Computed values

| crystal | symmetry | method | volume of the conventional unit cell (hexagonal axes, Z = 3) [Å³] |
|---|---|---|---|
| Ga4 Mn1 Pt1 | R3̄m | r²SCAN | 311.4 |